We ran r2SCAN+rVV10 on amorphous Si$_{0.8}$Zn$_{0.12}$P$_{0.08}$O$_x$ (remark: a learned potential made the glass; the cells have voids; this method failed its lab check; its conductivities tend to be low) and found that its harmonic (Allen-Feldman) thermal conductivity at 100 K is 0.412 W m⁻¹ K⁻¹, its harmonic (Allen-Feldman) thermal conductivity at 150 K is 0.560 W m⁻¹ K⁻¹, its harmonic (Allen-Feldman) thermal conductivity at 200 K is 0.664 W m⁻¹ K⁻¹, its harmonic (Allen-Feldman) thermal conductivity at 250 K is 0.739 W m⁻¹ K⁻¹, its harmonic (Allen-Feldman) thermal conductivity at 400 K is 0.878 W m⁻¹ K⁻¹ and its harmonic (Allen-Feldman) thermal conductivity at 500 K is 0.930 W m⁻¹ K⁻¹.
When tetragonal MgFe$_2$RuC (No. 123) is calculated with r2SCAN, the reflectivity at 450 nm is 46 %, the reflectivity at 550 nm is 47 %, the reflectivity at 633 nm is 46 % and the reflectivity at 650 nm is 46 %.
We ran r2SCAN with HSE06 band edges on F on the S site in tetragonal Cd$_3$BeS$_4$ (No. 121) (at the allowed chemical potentials that minimize its formation energy) (remark: further charges may be stable) and found that its ΔH$_f$ (E$_F$ = E$_{VBM}$ + E$_g$/2) is 1.21 eV.
When cubic Fe$_4$SnSb$_{12}$ (No. 204) is calculated with r2SCAN, the log-log slope of magnetic moment versus volume is 2.92 and the hydrostatic bulk modulus is 71.7 GPa.